First-principles data

Fe<sub>0.5</sub>Sn<sub>0.5</sub>Pt<sub>3</sub> [Pm-3m], random-alloy phase / r2SCAN / alloy formation energy relative to the end members 13.4 meV atom⁻¹ / interaction parameter Ω 0.215 eV per shared site / net spin magnetic moment per atom 0.00 μ_B/atom / ρ 18.02 g cm⁻³ / excess volume relative to Vegard's law 0.2 %
MnIr<sub>0.5</sub>Pd<sub>0.5</sub> [P4/mmm], random-alloy phase / r2SCAN / alloy formation energy relative to the end members 46.4 meV atom⁻¹ / interaction parameter Ω 0.372 eV per shared site / net spin magnetic moment per atom 0.00 μ_B/atom / ρ 11.96 g cm⁻³ / excess volume relative to Vegard's law 0.5 %